Computed values

Task: estimate the DFT-r2SCAN result for Ag8SeF6 in R-3.
Answer: energy above the convex hull 20 meV atom⁻¹, E_coh per atom 3.01 eV per atom and crystal density 7.15 g/cc

Q: What does r2SCAN+rVV10 give for C10H17NO5S in C2?
A: The energy above the convex hull is 143 meV atom⁻¹, the E_coh per atom is 4.50 eV per atom and the crystal density is 1.52 g/cc.

Q: What does r2SCAN+U give for Pu4SrO12 in C2/m?
A: The energy above the convex hull is 168 meV atom⁻¹ and the crystal density is 7.25 g/cc.

Task: estimate the DFT-r2SCAN result for GaGd4SbS9 in Aea2.
Answer: energy above the convex hull 0.0 meV atom⁻¹, E_coh per atom 4.98 eV per atom, crystal density 5.45 g/cc and formation energy per atom including spin-orbit coupling -1.776 eV per atom
Experiment gives GaGd4SbS9 (Aea2) a density of 5.54 g/cm³ (orthorhombic, calculated from X-ray cell).